Computed values

TiFeRuIr in F-43m by r2SCAN -> unscreened free-electron (Drude) plasma energy 3.38 eV, lowest plasmon excitation energy 20.55 eV, fraction of incident sunlight absorbed by an opaque specimen 42 %, visible light transmittance of a 10 nm film 14 %, average imaginary part of the interband relative permittivity (800–2500 nm) 32
Sc3Hg4Cd in R-3m by r2SCAN -> unscreened free-electron (Drude) plasma energy 3.41 eV, minimum unscreened plasma energy over polarizations 3.09 eV, lowest plasmon excitation energy 11.93 eV, Q_LSP (−ε′/ε″) at 633 nm 0.10, fraction of incident sunlight absorbed by an opaque specimen 41 %, visible light transmittance of a 10 nm film 25 %
Rh5Zn2GeB2 in P4/mbm by r2SCAN -> unscreened free-electron (Drude) plasma energy 2.88 eV, minimum unscreened plasma energy over polarizations 2.47 eV, lowest plasmon excitation energy 21.60 eV, fraction of incident sunlight absorbed by an opaque specimen 47 %, visible light transmittance of a 10 nm film 25 %, hyperbolic bandwidth 0.00 eV
Ba₂RhAu₃In₄ in No. 115 by r2SCAN -> unscreened free-electron (Drude) plasma energy 4.23 eV, minimum unscreened plasma energy over polarizations 2.89 eV, lowest plasmon excitation energy 10.02 eV, Q_LSP (−ε′/ε″) at 633 nm 0.69, fraction of incident sunlight absorbed by an opaque specimen 35 %, visible light transmittance of a 10 nm film 34 %
Ti₃Ga₂Al₃ in No. 47 by r2SCAN -> unscreened free-electron (Drude) plasma energy 3.95 eV, minimum unscreened plasma energy over polarizations 3.48 eV, lowest plasmon excitation energy 16.41 eV, fraction of incident sunlight absorbed by an opaque specimen 45 %, visible light transmittance of a 10 nm film 23 %, hyperbolic bandwidth 0.00 eV
AuSb in No. 63 by r2SCAN+rVV10 -> unscreened free-electron (Drude) plasma energy 6.84 eV, minimum unscreened plasma energy over polarizations 4.38 eV, lowest plasmon excitation energy 11.07 eV, Q_LSP (−ε′/ε″) at 633 nm 0.73, fraction of incident sunlight absorbed by an opaque specimen 30 %
Sr₂Cu₄AsP₃ in No. 115 by r2SCAN -> unscreened free-electron (Drude) plasma energy 4.62 eV, minimum unscreened plasma energy over polarizations 2.51 eV, lowest plasmon excitation energy 15.09 eV, fraction of incident sunlight absorbed by an opaque specimen 50 %, visible light transmittance of a 10 nm film 62 %, hyperbolic bandwidth 0.45 eV
SrLaSn₆ in No. 123 by r2SCAN -> unscreened free-electron (Drude) plasma energy 6.07 eV, minimum unscreened plasma energy over polarizations 5.90 eV, lowest plasmon excitation energy 13.18 eV, Q_LSP (−ε′/ε″) at 633 nm 1.2, fraction of incident sunlight absorbed by an opaque specimen 22 %, visible light transmittance of a 10 nm film 21 %
SrCa₅Au₆ in No. 65 by r2SCAN -> unscreened free-electron (Drude) plasma energy 6.01 eV, minimum unscreened plasma energy over polarizations 5.90 eV, lowest plasmon excitation energy 10.77 eV, Q_LSP (−ε′/ε″) at 633 nm 1.1, fraction of incident sunlight absorbed by an opaque specimen 32 %, visible light transmittance of a 10 nm film 61 %
V₃W₃Al₂ in No. 155 by r2SCAN -> unscreened free-electron (Drude) plasma energy 2.54 eV, lowest plasmon excitation energy 21.18 eV, fraction of incident sunlight absorbed by an opaque specimen 39 %, visible light transmittance of a 10 nm film 15 %, hyperbolic bandwidth 0.00 eV, average imaginary part of the interband relative permittivity (800–2500 nm) 48
Ba6Ag5Ge in Immm by r2SCAN -> unscreened free-electron (Drude) plasma energy 2.66 eV, minimum unscreened plasma energy over polarizations 2.35 eV, lowest plasmon excitation energy 8.65 eV, fraction of incident sunlight absorbed by an opaque specimen 49 %, visible light transmittance of a 10 nm film 43 %, hyperbolic bandwidth 0.00 eV
Sc₂Ni₂Zn in No. 127 by r2SCAN -> unscreened free-electron (Drude) plasma energy 3.99 eV, minimum unscreened plasma energy over polarizations 3.75 eV, lowest plasmon excitation energy 13.38 eV, Q_LSP (−ε′/ε″) at 633 nm 0.50, fraction of incident sunlight absorbed by an opaque specimen 35 %, visible light transmittance of a 10 nm film 27 %
Mg₁₄ZnIn in No. 123 by r2SCAN -> unscreened free-electron (Drude) plasma energy 7.28 eV, lowest plasmon excitation energy 11.10 eV, Q_LSP (−ε′/ε″) at 633 nm 3.0, fraction of incident sunlight absorbed by an opaque specimen 10 %, visible light transmittance of a 10 nm film 23 %, hyperbolic bandwidth 0.00 eV
Zr₃Mo in No. 123 by r2SCAN -> unscreened free-electron (Drude) plasma energy 5.57 eV, minimum unscreened plasma energy over polarizations 4.44 eV, lowest plasmon excitation energy 11.96 eV, Q_LSP (−ε′/ε″) at 633 nm 0.18, fraction of incident sunlight absorbed by an opaque specimen 37 %, visible light transmittance of a 10 nm film 25 %
Sc₈CP₃Te₃ in No. 166 by r2SCAN -> unscreened free-electron (Drude) plasma energy 2.70 eV, minimum unscreened plasma energy over polarizations 1.62 eV, lowest plasmon excitation energy 16.65 eV, fraction of incident sunlight absorbed by an opaque specimen 64 %, visible light transmittance of a 10 nm film 51 %, hyperbolic bandwidth 0.00 eV
CaNi₂Ir₃ in No. 191 by r2SCAN -> unscreened free-electron (Drude) plasma energy 4.99 eV, minimum unscreened plasma energy over polarizations 4.21 eV, lowest plasmon excitation energy 9.75 eV, Q_LSP (−ε′/ε″) at 633 nm 0.30, fraction of incident sunlight absorbed by an opaque specimen 29 %, visible light transmittance of a 10 nm film 14 %
MnNi₂Ir in No. 123 by r2SCAN -> unscreened free-electron (Drude) plasma energy 5.46 eV, minimum unscreened plasma energy over polarizations 5.27 eV, lowest plasmon excitation energy 23.62 eV, Q_LSP (−ε′/ε″) at 633 nm 0.05, fraction of incident sunlight absorbed by an opaque specimen 33 %, visible light transmittance of a 10 nm film 13 %
Ag5Zn4In in P4/mmm by r2SCAN -> unscreened free-electron (Drude) plasma energy 8.24 eV, minimum unscreened plasma energy over polarizations 7.17 eV, lowest plasmon excitation energy 9.74 eV, Q_LSP (−ε′/ε″) at 633 nm 0.91, fraction of incident sunlight absorbed by an opaque specimen 20 %, visible light transmittance of a 10 nm film 22 %
CaIr₂In₅ in No. 71 by r2SCAN -> unscreened free-electron (Drude) plasma energy 4.19 eV, minimum unscreened plasma energy over polarizations 3.76 eV, lowest plasmon excitation energy 12.64 eV, Q_LSP (−ε′/ε″) at 633 nm 0.09, fraction of incident sunlight absorbed by an opaque specimen 41 %, visible light transmittance of a 10 nm film 27 %
LaAs in Pm-3m by r2SCAN+rVV10 -> unscreened free-electron (Drude) plasma energy 2.35 eV, lowest plasmon excitation energy 8.05 eV, fraction of incident sunlight absorbed by an opaque specimen 61 %, visible light transmittance of a 10 nm film 39 %, average imaginary part of the interband relative permittivity (800–2500 nm) 12
YMg₂Au in No. 63 by r2SCAN -> unscreened free-electron (Drude) plasma energy 4.11 eV, minimum unscreened plasma energy over polarizations 3.64 eV, lowest plasmon excitation energy 11.22 eV, Q_LSP (−ε′/ε″) at 633 nm 0.65, fraction of incident sunlight absorbed by an opaque specimen 33 %, visible light transmittance of a 10 nm film 26 %
La₂Pd₄Sn₃Bi in No. 115 by r2SCAN -> unscreened free-electron (Drude) plasma energy 4.29 eV, minimum unscreened plasma energy over polarizations 2.85 eV, lowest plasmon excitation energy 11.94 eV, Q_LSP (−ε′/ε″) at 633 nm 0.35, fraction of incident sunlight absorbed by an opaque specimen 41 %, visible light transmittance of a 10 nm film 40 %
Heusler Co₂MnGa in No. 225 by r2SCAN -> unscreened free-electron (Drude) plasma energy 3.27 eV, lowest plasmon excitation energy 16.21 eV, fraction of incident sunlight absorbed by an opaque specimen 47 %, visible light transmittance of a 10 nm film 20 %, average imaginary part of the interband relative permittivity (800–2500 nm) 27
CaYPtAu in No. 38 by r2SCAN -> unscreened free-electron (Drude) plasma energy 4.27 eV, minimum unscreened plasma energy over polarizations 3.77 eV, lowest plasmon excitation energy 9.30 eV, Q_LSP (−ε′/ε″) at 633 nm 0.11, fraction of incident sunlight absorbed by an opaque specimen 43 %, visible light transmittance of a 10 nm film 37 %
La₈Al₂Ge in No. 12 by r2SCAN -> unscreened free-electron (Drude) plasma energy 2.18 eV, minimum unscreened plasma energy over polarizations 1.81 eV, lowest plasmon excitation energy 11.59 eV, Q_LSP (−ε′/ε″) at 633 nm 0.27, fraction of incident sunlight absorbed by an opaque specimen 36 %, visible light transmittance of a 10 nm film 20 %
Sr₂PtAu₃Al₄ in No. 115 by r2SCAN -> unscreened free-electron (Drude) plasma energy 4.89 eV, minimum unscreened plasma energy over polarizations 3.45 eV, lowest plasmon excitation energy 12.19 eV, Q_LSP (−ε′/ε″) at 633 nm 0.73, fraction of incident sunlight absorbed by an opaque specimen 30 %, visible light transmittance of a 10 nm film 29 %
Ca2MgAu3Al4 in P-4m2 by r2SCAN -> unscreened free-electron (Drude) plasma energy 5.76 eV, minimum unscreened plasma energy over polarizations 4.99 eV, lowest plasmon excitation energy 12.69 eV, Q_LSP (−ε′/ε″) at 633 nm 1.0, fraction of incident sunlight absorbed by an opaque specimen 31 %, visible light transmittance of a 10 nm film 41 %
Ti5Ir3 in P4/mmm by r2SCAN -> unscreened free-electron (Drude) plasma energy 3.04 eV, minimum unscreened plasma energy over polarizations 1.85 eV, lowest plasmon excitation energy 13.62 eV, fraction of incident sunlight absorbed by an opaque specimen 42 %, visible light transmittance of a 10 nm film 15 %, hyperbolic bandwidth 0.00 eV
Ti₅Ge₃C in No. 193 by r2SCAN -> unscreened free-electron (Drude) plasma energy 2.65 eV, minimum unscreened plasma energy over polarizations 2.24 eV, lowest plasmon excitation energy 18.56 eV, fraction of incident sunlight absorbed by an opaque specimen 48 %, visible light transmittance of a 10 nm film 21 %, hyperbolic bandwidth 0.00 eV
LaY2Ni4In2 in C2/m by r2SCAN -> unscreened free-electron (Drude) plasma energy 3.10 eV, minimum unscreened plasma energy over polarizations 2.33 eV, lowest plasmon excitation energy 12.53 eV, Q_LSP (−ε′/ε″) at 633 nm 0.15, fraction of incident sunlight absorbed by an opaque specimen 41 %, visible light transmittance of a 10 nm film 28 %
Ag₅Au₅Ga₂ in No. 12 by r2SCAN -> unscreened free-electron (Drude) plasma energy 6.71 eV, minimum unscreened plasma energy over polarizations 6.09 eV, Q_LSP (−ε′/ε″) at 633 nm 1.8, fraction of incident sunlight absorbed by an opaque specimen 20 %, visible light transmittance of a 10 nm film 35 %, hyperbolic bandwidth 0.00 eV
GdTc₂P₂ in No. 139 by r2SCAN -> unscreened free-electron (Drude) plasma energy 4.61 eV, minimum unscreened plasma energy over polarizations 4.08 eV, lowest plasmon excitation energy 19.97 eV, fraction of incident sunlight absorbed by an opaque specimen 48 %, visible light transmittance of a 10 nm film 30 %, hyperbolic bandwidth 0.00 eV